| formula | symmetry | theory | calculated energy difference ΔE (absorption onset minus band gap) [eV] | energy at which direct absorption first reaches 10 per micrometre [eV] | linear absorption coefficient (direct transitions, 589 nm) [per μm] | limiting efficiency of a 0.5-micrometre-thick solar cell based on the direct absorption spectrum [%] |
|---|---|---|---|---|---|---|
| rhombohedral FrPaAs2 | R-3m | r2SCAN+rVV10 shifted to the HSE06 gap | 0.08 | 2.05 | 26 | 23.8 |